Computed values

When CaCd2Fe(SO4)4 (space group Pm) is calculated with r²SCAN, the cell volume is 292.8 Å³ and the number of atoms in the cell is 24.